First-principles data

compound & space group & system & theory & remark & result \\
\hline
BiAu4Pd4 & - & (100) thin film, thickness ≈ 9 Å, indices referred to the ordered cell, Cd substituted for the outermost Au & LDA & - & density of states within about 0.2 eV of the Fermi energy 0.560 states/eV per atom \\
holmium chromate (HoCrO4) & I4122, #98 & - & HSE06 & 4f moments left out & largest unsigned sphere-projected magnetic moment among chromium sites 0.79 Bohr magnetons \\